When tetragonal NiHf2N2 (nickel hafnium nitride) [I4/mmm] is calculated with r2SCAN, the volume per atom is 11.7 Å^3/atom.

When InAl2Cl8 [C2/m] is calculated with r2SCAN+rVV10, the volume per atom is 27.5 Å^3/atom.